Computed values

Compound	Symmetry	System	Functional	Surface energy γ [J/m²]
NiAs-type BaO	P63/mmc	(11-20) surface, 15.0 Å film	r2SCAN+rVV10	0.85